## Zn3BeS4 (zinc beryllium sulfide) [No. 160], at 600 K
r2SCAN meta-GGA results
frequency below which heat is carried (50%): 55 cm-1
frequency below which heat is carried (90%): 132 cm-1